DFT results

SiN (Pbca, no. 61) by HSE → net magnetic moment per f.u. 0.00 μB